Calculated properties

spinel CdCr₂O₄
functional: AM05
spin moment per Cr atom: 2.35 μB

AgCu(BF₄)₂ (space group P3̄m1, trigonal), holes
functional: r2SCAN+SOC
remark: The undoped crystal's own electrons and holes change the coefficient by 10 μV/K or more up to 10¹⁹ per cm³ at 600 K and up to 10²⁰ at 900 K, and the second set's often at heavier doping and lower temperature too. Those values, of which some even have their sign reversed, hang on the gap, and on giving electrons and holes the same relaxation time. r2SCAN usually makes a gap too narrow. HSE06 gives these bands a gap of 3.28 eV; The holes are so heavy that they may hop rather than move in bands, which the calculation assumes
S at carrier concentration 1e+18 cm⁻³ and T = 300 K: 861 uV/K
S at carrier concentration 1e+19 cm⁻³ and T = 300 K: 662 uV/K
S at carrier concentration 1e+20 cm⁻³ and T = 300 K: 464 uV/K
S at carrier concentration 1e+21 cm⁻³ and T = 300 K: 262 uV/K

Ca₃Ni₂Si₂ (space group Pbcm, orthorhombic)
functional: r2SCAN
avg. Bader charge (Ca): 1.31 e
avg. Bader charge (Ni): -0.79 e
avg. Bader charge (Si): -1.18 e

In2(CN2)3 (space group R-3c), interstitial N
functional: r2SCAN with HSE06 band edges
remark: further charges may be stable
full width at half maximum of the emission band at 300 K for hole capture at charge -1: 0.72 eV

La₃InO₆ (space group Cmc2₁, orthorhombic), In-site Sn (SnIn)
functional: HSE06
E(+/-) - E_VBM: 3.38 eV
E_CBM - E(+/-): 0.90 eV

Zr on InAs(110)
functional: r2SCAN with HSE06 band edges
remark: this method failed a lab check: a barrier's change between two contacts on one III–V crystal; this method failed a lab check: a barrier's change between two nitrides or other such compounds on Si or Ge
Schottky barrier to the conduction band: -0.42 eV
Schottky barrier to the valence band: 0.67 eV

Cs₂S₂O₆ (space group P6₃mc, hexagonal)
functional: r2SCAN
hole effective mass in the ab plane: 8.6 m_0
hole mass parallel to the c-axis: 1.5 m_0

NbNi2Rh (space group Pmmn)
functional: r2SCAN
principal EFG component Vzz at the Nb site: 2.97 ×10²¹ V/m²
quadrupole asymmetry parameter for niobium: 0.05
absolute value of the nuclear quadrupole coupling constant of niobium: 23.0 MHz
maximum niobium nuclear quadrupole resonance (NQR) frequency: 3.83 MHz
principal EFG component Vzz at the Ni site: -0.54 ×10²¹ V/m²
quadrupole asymmetry parameter for nickel: 0.35